DFT results

r2SCAN+U gives Li$_4$FeAsO$_6$ [C2] an electron mass (along b) of 4.8 m_e, an electron mass (at 10° from a) of 11 m_e and an electron mass (at 10° from the normal to the ab plane) of 41 m_e.
r2SCAN gives NaCuF$_4$ [Cmc2$_1$] an electron mass (along a) of 1.7 m_e, an electron mass (along c) of 4.3 m_e and an electron mass (along b) of 23 m_e.